First-principles data

Q: What does EDIP (force field) give for hexagonal diamond elemental silicon (P6_3/mmc, no. 194)?
A: The unit cell volume is 80.07 Å³ and the number of atoms in the cell is 4.